Calculated properties

Task: estimate the r2SCAN+rVV10 result for Cs2ReO3Cl3 [Pnma].
Answer: EFG V_zz (Re) 21.3 ×10²¹ V/m², asymmetry parameter η of the Re EFG tensor 0.15, Re NQCC (absolute value) 997 MHz and highest nuclear quadrupole resonance frequency of rhenium 298 MHz

Q: What does DFT-r2SCAN give for Li2MnPtO6 [C2]?
A: The EFG V_zz (Mn) is 0.70 ×10²¹ V/m², the asymmetry parameter η of the Mn EFG tensor is 0.62, the Mn NQCC (absolute value) is 5.56 MHz and the highest nuclear quadrupole resonance frequency of manganese is 1.57 MHz.

Task: estimate the DFT-r2SCAN result for HfFe4Ga [F-43m].
Answer: EFG V_zz (Hf) 0.00 ×10²¹ V/m², EFG V_zz (Fe) -8.24 ×10²¹ V/m², asymmetry parameter η of the Fe EFG tensor 0.00 and EFG V_zz (Ga) 0.00 ×10²¹ V/m²

Q: What does r2SCAN+rVV10 give for C11H13NO3 [P-1]?
A: The EFG V_zz (N) is -7.57 ×10²¹ V/m², the asymmetry parameter η of the N EFG tensor is 0.33, the N NQCC (absolute value) is 3.74 MHz and the highest nuclear quadrupole resonance frequency of nitrogen is 3.11 MHz.